First-principles data

With r²SCAN+rVV10, we obtain for the (110) facet of AgTaO₇Se₂ [Cmcm, No. 63] (terminated by O over half a plane of Ag, Se and 3 O, from the bulk band edges) a surface electron affinity of 3.61 eV.

With r²SCAN+U, we obtain for the (01-15) surface of BaNi3V2O8(OH)2 [R-3m] (ending in half a plane of Ni over 2 O and OH, from the bulk band edges) a surface electron affinity of 3.19 eV.

Calculations on the (100) facet of NiCaAsN [P4/nmm, No. 129] (slab thickness = 3.7 Å) with LDA yield a surface electron affinity of 3.15 eV.

Calculations on an ultrathin sheet of Sn₂Ti₂ZrSe₁₀ [C2/m, No. 12] (1L) with rev-vdW-DF2 yield a surface electron affinity of 5.58 eV.

With HSE03, we obtain for the (10-11) surface of SrAs2O6 [P63/mcm] (3.9 Å film) a surface electron affinity of 3.67 eV.

Calculations on an ultrathin sheet of Sn₃Nb₂S₁₀ [C2/m, No. 12] (1L) with HISS yield a surface electron affinity of 5.57 eV.

With HSE06, we obtain for the (110) facet of stannite-type CdCu₂GeTe₄ (terminated by Te over 2 Cu, from the bulk band edges) a surface electron affinity of 4.93 eV.

Calculations on the (101) surface of Cu2InGaTe4 [I-4] (ending in Te over In, from the bulk band edges) with r²SCAN+rVV10 yield a surface electron affinity of 4.17 eV.

With r2SCAN, we obtain for the (102̄) facet of BaVO₆P [P2₁/c, No. 14] (terminated by O over O, from the bulk band edges) a surface electron affinity of 4.41 eV.

With r²SCAN+U, we obtain for the (001) surface of RbMnP2O7 [P21/c] (ending in half a plane of O over O, Rb, P, PO, O, Mn2O6, O, PO, P, Rb, O and 2 O, from the bulk band edges) a surface electron affinity of 5.68 eV.

Calculations on the (112) facet of VMgCuO₄ [Cmcm, No. 63] (terminated by 2 O over O, from the bulk band edges) with HSE06 yield a surface electron affinity of 3.23 eV.

With HSE06, we obtain for the (102) surface of ZnBeO2 [I-42d] (ending in O over Zn2Be2O2, from the bulk band edges) a surface electron affinity of 2.87 eV.

Calculations on the (10-12) surface of CdZnSeS [P3m1] (ending in half a plane of S over Cd, from the bulk band edges) with r2SCAN yield a surface electron affinity of 5.07 eV.

With r2SCAN, we obtain for the (011) facet of Na₂S₂O₆·2H₂O [Pnma, No. 62] (terminated by O over O and Na, from the bulk band edges) a surface electron affinity of 1.36 eV.

With r²SCAN+U, we obtain for the (110) facet of V₃ZnO₈ [Iba2, No. 45] (terminated by O over O and 2 O, from the bulk band edges) a surface electron affinity of 4.81 eV.

With PBEsol, we obtain for the (110) facet of FrAt [Pm3̄m, No. 221] (slab thickness = 16.5 Å) a surface electron affinity of 2.35 eV.

With PBEsol, we obtain for the (001) facet of SnLa₂SrO₆ [P2₁/c, No. 14] (slab thickness = 9.0 Å) a surface electron affinity of 3.14 eV.

With HSE06, we obtain for the (001) surface of pre-perovskite PbTiO3 [I4/m] (ending in PbTiO3 over PbTiO3, from the bulk band edges) a surface electron affinity of 2.74 eV.

With r²SCAN+U, we obtain for the (010) surface of Sr2VO(AsO4)2 [Cc] (ending in 2 O over Sr and As, from the bulk band edges) a surface electron affinity of 4.14 eV.

Calculations on the (110) facet of luzonite-type In₀.₂₅Ga₀.₇₅N (terminated by InGaN₂ over N, from the bulk band edges) with r2SCAN yield a surface electron affinity of 4.12 eV.

Calculations on the (001) facet of Ru₃LuO₉ [P2₁/m, No. 11] (terminated by O over 2 Ru, from the bulk band edges) with r2SCAN yield a surface electron affinity of 5.08 eV.

Measurements on MoS2 (P63/mmc) find a surface electron affinity of 4 eV. With HSE06, we obtain for the (0001) facet of molybdenite (MoS₂) [P6₃/mmc, No. 194] (terminated by S over Mo, from the bulk band edges) a surface electron affinity of 4.26 eV.

With r2SCAN, we obtain for the (100) facet of PdDy₂BaO₅ [P4/mbm, No. 127] (terminated by Dy over 2 O, from the bulk band edges) (remark: 4f levels left out) a surface electron affinity of 0.61 eV.

Calculations on the (101̄1) facet of Bi₆SeO₁₂ [R3̄, No. 148] (terminated by O over Bi, from the bulk band edges) with r2SCAN yield a surface electron affinity of 3.69 eV.

With r²SCAN+rVV10, we obtain for the (101) surface of stannite Cu2ZnSiTe4 [I-42m] (ending in half a plane of Zn over Te, from the bulk band edges) a surface electron affinity of 4.33 eV.

With r2SCAN, we obtain for the (130) facet of CuYBaS₃ [Cmcm, No. 63] (terminated by Cu over Ba, from the bulk band edges) a surface electron affinity of 2.61 eV.

With r2SCAN, we obtain for the (100) surface of Na2NbO2(AsO4) [C2/c] (ending in half a plane of Na over O, from the bulk band edges) a surface electron affinity of 2.24 eV.

Calculations on the (102̄) facet of MoSbOF₉ [P2₁/c, No. 14] (terminated by F over F, from the bulk band edges) with r²SCAN+rVV10 yield a surface electron affinity of 6.12 eV.

With SCAN+rVV10, we obtain for the (101̄0) facet of CdSr₂O₃ [P3̄m1, No. 164] (slab thickness = 12.3 Å) a surface electron affinity of 2.30 eV.

Calculations on the (001) facet of CdCu₂SiTeSe₃ [Cm, No. 8] (terminated by half a plane of Cu over 2 Se, from the bulk band edges) with r2SCAN yield a surface electron affinity of 4.20 eV.

With HSE06, we obtain for the (112̄) facet of TaAlCaO₅ [C2/c, No. 15] (terminated by O over O and CaAlO, from the bulk band edges) a surface electron affinity of 3.19 eV.

With HSE06, we obtain for the (110) surface of Sm3InS6 [Pnnm] (ending in InS2 (out of In2S2) over S, from the bulk band edges) (remark: 4f levels left out) a surface electron affinity of 4.89 eV.